| Formula | Space group | Theory | Result |
|---|---|---|---|
| LuCsP<sub>2</sub>S<sub>6</sub> | P-1, triclinic | r²SCAN+rVV10 shifted to the HSE06 gap | onset of direct absorption at 1 per μm 3.75 eV; computed onset above band gap 0.28 eV; onset of direct absorption at 10 per μm 4.38 eV; direct absorption at 589 nm 0.00 per μm; efficiency of an ideal solar cell 0.5 μm thick by direct absorption 0.5 % |
| In<sub>2</sub>IrNiMg<sub>4</sub> | P-6m2, hexagonal | DFT (r2SCAN) | nearest neighbours (Ir–In) 2.64 Å; nearest neighbours (Ni–In) 2.64 Å; nearest neighbours (Mg–Ir) 2.73 Å; nearest neighbours (Mg–Ni) 2.75 Å |